Computed values

Within DFT (r2SCAN), Bi4Se3O4 (No. 38) is found to have a conventional cell volume of 436.5 Å³ and a number of formula units Z of 2.